| crystal | symmetry | theory | result |
|---|---|---|---|
| Tm$_{2}$Cr$_{2}$C$_{3}$ | C2/m, No. 12 | DFT (r2SCAN) | conventional cell volume 181.3 Å³; number of formula units Z 2 |
| CsKPdC$_{2}$ | P3m1, No. 156 | sX-LDA | conventional cell volume 126.3 Å³; number of atoms in the cell 5 |
| KLiPdCl$_{6}$ | P312, No. 149 | r²SCAN+D3(BJ) | conventional cell volume (9 atoms) 232.6 Å³; volume per atom 25.84 Å³ |
| Cs6LiGa4NbS12 | C2 | DFT (r2SCAN) | conventional cell volume 1532 Å³; number of atoms in the cell 48 |